formula; symmetry; system; functional; remark; result
BeCdZn2Se4; R3m; -; PBEsol; -; calculated smallest direct gap 1.026 eV
Ba3Au4As4; C2/m; -; r2SCAN+rVV10; -; ⟨ε2^inter⟩ (800–2500 nm) 16
Tl(10-10)/Ag2GeO3(010) stack; -; -; r2SCAN+rVV10 with HSE06 band edges; this method failed a lab check: a barrier's change between two metals on one substrate; "electron Schottky barrier -0.146 eV; hole Schottky barrier 1.38 eV"
Ca2Mn2Si4O11(OH)4·2H2O; C2; -; r2SCAN+U; -; volume per atom 10.2 Å³/atom
olivine-type Mg2SiS4; Pnma; Si_i; HSE06; -; "charge-state transition level (2-/-) referenced to the VBM 3.37 eV; charge-state transition level (2-/-) under the CBM 0.65 eV"
SrZrTeO6; P312; -; r2SCAN; -; "elastic stiffness C11 219 GPa; elastic stiffness C12 113 GPa; elastic stiffness C13 51.9 GPa; elastic stiffness C33 94.7 GPa; elastic stiffness C44 38.9 GPa; elastic stiffness C15 -13.3 GPa"
junction between β-AlIn0.25Ga0.75O3 and β-Ga2O3 on β-Ga2O3(−201); -; -; a dielectric-dependent hybrid+SOC; this method failed a lab check: barrier for holes; valence-band edge of β-AlIn0.25Ga0.75O3 above that of β-Ga2O3 -0.039 eV
Y3ONSe2; C2/m; -; r2SCAN; -; "electron Fröhlich parameter αe 2.32; stabilisation energy of the electron polaron 99 meV; electron polaron mass 2.0 m_0; Frohlich coupling strength for holes 2.26; binding energy E_pol of a hole polaron 98 meV; hole-polaron mass m_pol 2.2 m_0"
Ca2RhPt3Sn4; P-4m2; -; r2SCAN; -; total DOS at the Fermi energy calculated with SOC 0.45 per eV per atom
Fe2Al3 (001) surface; I4/mmm; terminated by Al over Fe; r2SCAN; -; vacuum work function 3.28 eV
ordered TiGe0.75Si0.25; P2_1/m; for T = 600 K; r2SCAN; -; "Λ_median of heat-carrying phonons 27 nm; v_median of heat-carrying phonons 3.3 km s⁻¹; median phonon lifetime (heat-carrying modes) 7.0 ps"
FeCo7; Im-3m; -; PBEsol; -; formation energy 0.09 eV per atom
Li2MnCrO4; C2/c; -; r2SCAN; -; magnetization M 0.00 μB/atom
K3AcBi2S6; C2/m; for T = 300 K; r2SCAN+rVV10; -; "Λ_median of heat-carrying phonons 18 nm; v_median of heat-carrying phonons 1.9 km s⁻¹; median phonon lifetime (heat-carrying modes) 8.8 ps"
LaY3O6; C2; V_O, growth environment most conducive to this defect, lattice site 4c (0.11, 0.4, 0.7); r2SCAN with HSE06 band edges; further charges may be stable; midgap formation energy -1.12 eV
CoSbP; P2_1/c; -; HSE06+SOC; -; "Seebeck coeff. (intrinsic, 3rd most conductive direction, 300 K) -144 uV/K; Seebeck coeff. (intrinsic, 3rd most conductive direction, 600 K) -176 uV/K; Seebeck coeff. (intrinsic, 3rd most conductive direction, 900 K) 228 uV/K"
corundum-type Mg4Nb2O9; -; -; HSE06; -; magnetization M 0.00 μB/atom
α-alumina; -; V_O–H_i pair; HSE06; the atom fills the vacancy; "metastable charge-state transition level (+/2+) referenced to the VBM 0.32 eV; metastable charge-state transition level (+/2+) under the CBM 7.79 eV; metastable charge-state transition level (0/+) referenced to the VBM 7.00 eV; metastable charge-state transition level (0/+) under the CBM 1.10 eV"
CaNbVO6; P-31c; -; r2SCAN; -; "elastic stiffness C11 267 GPa; elastic stiffness C12 140 GPa; elastic stiffness C13 63.1 GPa; elastic stiffness C33 119 GPa; elastic stiffness C44 44.8 GPa; elastic stiffness C15 20.0 GPa"
Sc3AlB4; Pmmm; -; r2SCAN; -; "interband imaginary permittivity ε″ at 0.5 eV 31; interband imaginary permittivity ε″ at 0.75 eV 24; interband imaginary permittivity ε″ at 1 eV 20; interband imaginary permittivity ε″ at 1.25 eV 19; interband imaginary permittivity ε″ at 1.5 eV 15; interband imaginary permittivity ε″ at 2 eV 13"
olivine-type Ca2SiSe4; -; Si_i; r2SCAN+rVV10 with HSE06 band edges; -; "charge-state transition level (2-/-) referenced to the VBM 3.34 eV; charge-state transition level (2-/-) under the CBM 0.12 eV"
KAg2InF6; P2_1/c; -; r2SCAN; -; valence-band separation Ev1 − Ev2 0.00 eV
Pb4FeSb3O13; R3m; -; r2SCAN+U; -; "E_above_hull 0.0 meV atom⁻¹; density ρ 8.33 g/cm3; ΔEf with SOC -1.556 eV per atom"
CrFeZn2; P4mm; -; r2SCAN; -; "main component Vzz of the EFG tensor at Cr -2.22 ×10²¹ V/m²; quadrupole asymmetry parameter for chromium 0.00; magnitude of the Cr quadrupole coupling constant 8.05 MHz; highest nuclear quadrupole resonance frequency of chromium 4.03 MHz; main component Vzz of the EFG tensor at Fe 3.14 ×10²¹ V/m²; quadrupole asymmetry parameter for iron 0.53"
Ca3Ga2Ge3; Cmcm; -; r2SCAN; -; "L* 73; a* coordinate in CIELAB color space -1; b* coordinate in CIELAB colour space -1; C*ab 2"
P4/nmm ZrS(001) on 4H SiC(11-20); -; -; r2SCAN+rVV10; -; "minimum distance across the interface d_min 2.26 Å; interfacial dipole -1.15 eV"
GeSi6C; Amm2; +1.5% [001] uniaxial strain; PBEsol; -; "electronic DOS in a window of about ±0.2 eV centered on the Fermi energy 0.125 states/eV per atom; E(ε) − E(0) 1.241 meV atom⁻¹; uniaxial stress (tension positive) 1.685 GPa"
C2H7FeO8P (010) surface; P2_1/c; terminated by H over O, from the bulk band edges; HSE06; -; surface ionisation energy 5.31 eV
C6F4I2; P21/c; +2% biaxial strain in the (001) plane; r2SCAN+rVV10+SOC; -; me* 0.75 m_0
V2WRh9; P4/mmm; -; r2SCAN; -; formation energy -0.36 eV per atom
IrPtZn4Ge2; P-6m2; -; r2SCAN; -; total DOS at the Fermi energy calculated with SOC 0.17 per eV per atom
TaTe; P-6m2; -; HSE06; -; calculated bandgap energy 0.00 eV